According to DFT-r2SCAN, Cm2O2(CO3) [Cmcm] has a ΔE_f of -2.9 eV atom⁻¹.
At the SevenNet-0 (machine-learned potential) level, Sr₂IrCoSi₂ [P4̄m2] (remark: doubtful: it relaxed to a cell whose proportions differ from the given one's by over 8%) shows a ΔE_f of -0.6 eV atom⁻¹.
At the DFT-r2SCAN level, ScNi15Zn4 [P4/mmm] shows a ΔE_f of -0.2 eV atom⁻¹.
At the r²SCAN+rVV10 level, Sc₁₀Te₁₉ [P4₂/n] shows a ΔE_f of -1.1 eV atom⁻¹.